Simulation summary

crystal & space group & theory & result \\
\hline
tetragonal Ta$_{2}$Ir$_{2}$InSb & I-42d & r2SCAN & electrons per atom (filled shells, Ta 5d) 3.8; band centre from the valence band top (filled shells, Ta 5d) -2.32 eV; electrons per atom (filled shells, Ir 5d) 8.0; band centre from the valence band top (filled shells, Ir 5d) -3.24 eV; electrons per atom (filled shells, In 5s) 1.2; band centre from the valence band top (filled shells, In 5s) -6.12 eV \\
monoclinic LiCrHfSe$_{4}$ & P2/m & r2SCAN & electrons per atom (filled shells, Cr 3d) 4.7; band centre from the valence band top (filled shells, Cr 3d) -2.22 eV; electrons per atom (filled shells, Hf 5d) 2.6; electrons per atom (filled shells, Se 4p) 4.7; band centre from the valence band top (filled shells, Se 4p) -2.73 eV \\
VCo3Ni12 & P4/mmm & r2SCAN & electrons per atom (filled shells, V 3d) 4.0; band centre from the Fermi level (filled shells, V 3d) -2.80 eV; electrons per atom (filled shells, Co 3d) 7.7; band centre from the Fermi level (filled shells, Co 3d) -3.12 eV; electrons per atom (filled shells, Ni 3d) 8.8; band centre from the Fermi level (filled shells, Ni 3d) -2.41 eV \\
cubic Rb$_{2}$LiLuF$_{6}$ & Fm-3m & r2SCAN & electrons per atom (filled shells, F 2p) 5.7; band centre from the valence band top (filled shells, F 2p) -1.85 eV \\